Simulation summary

| Crystal | Space group | Functional | Remark | Result |
|---|---|---|---|---|
| Li₅(O₂)₆ | P2/m, #10 | r2SCAN | the magnetic order is undecided | total spin moment 7.00 μB per formula unit |
| lithium niobium oxide (Li₇NbO₆) | R3, #146 | r2SCAN | - | total spin moment 0.00 μB/formula unit |
| lutetium zirconium oxide (Lu₂Zr₂O₇) | C2/m, #12 | r2SCAN | - | total magnetic moment 0.00 μB/formula unit |
| IrPt3Si2 | Pmmm | r2SCAN | - | total spin moment per formula unit 0.00 μB |
| Sn₃Ge₈VTe₁₂ | Cm, #8 | r2SCAN+rVV10 | the magnetic order is undecided | total magnetic moment 3.00 μB/formula unit |
| CuAl₃P₂Se₂ | P4̄m2, #115 | r2SCAN | - | net magnetic moment 0.00 μB/formula unit |
| LiY₂Ru intermetallic | Fm3̄m, #225 | r2SCAN+rVV10 | - | magnetic moment per formula unit 0.00 μB |
| Pt₁₄PTe₁₃ | R3, #146 | r2SCAN | - | total magnetic moment per formula unit 0.00 Bohr magnetons |
| V₄CrRu intermetallic | Cmmm, #65 | r2SCAN | - | total magnetic moment per formula unit 0.00 μB |
| Ba₂MnO₄F₂·H₂O | P4̄2₁m, #113 | r2SCAN+U | the magnetic order is undecided | net magnetic moment 0.00 μB/formula unit |
| nickel manganese phosphide (NiMnP) | P6̄2m, #189 | PBE | other calculations of this phase find no net moment | total magnetic moment 2.30 μB/formula unit |
| LaYMn2Si2 | P4mm | r2SCAN | - | net magnetic moment 0.00 μB/formula unit |
| sodium chromium sulfide (NaCrS₂) | P3̄m1, #164 | LDA | other calculations of this phase find no net moment | net moment 3.0 μB/formula unit |
| yttrium bismuth ruthenium oxide (YBi₂RuO₈) | Cmmm, #65 | r2SCAN | - | magnetic moment per formula unit 0.00 μB |
| AgVO3 | Cmmm | PBE | - | net magnetic moment 0.00 μB per formula unit |
| potassium zinc arsenide (K₄ZnAs₂) | R3̄m, #166 | r2SCAN+rVV10 | - | net moment 0.00 μB/formula unit |